Calculated properties

| Compound | Symmetry | Method | Vzz(Ag) [×10²¹ V/m²] | EFG asymmetry parameter η at the Ag site | Vzz(V) [×10²¹ V/m²] | EFG asymmetry parameter η at the V site | Absolute value of the nuclear quadrupole coupling constant of vanadium [MHz] | Maximum vanadium nuclear quadrupole resonance (NQR) frequency [MHz] |
|---|---|---|---|---|---|---|---|---|
| AgVICl6 | P1 | r2SCAN+rVV10 | 3.65 | 0.14 | 11.3 | 0.08 | 14.2 | 3.05 |